Calculated properties

- tetragonal LiInS2 (lithium indium disulfide) (#115): PET-OMat-S (machine-learned potential) unit cell volume 92.80 Å³, number of atoms in the cell 4
- InSbO3 (C2): r2SCAN+rVV10 volume of the conventional unit cell 1138 Å³, number of atoms in the cell 80, volume per atom 14.23 Å³
- Hf3ZrMoWN6 (R3): r2SCAN volume of the conventional unit cell (hexagonal axes) 408.6 Å³, number of atoms in the cell 36
- orthorhombic ordered In0.25Ga0.75As (#38): PBEsol unit-cell volume (16 atoms) 385.1 Å³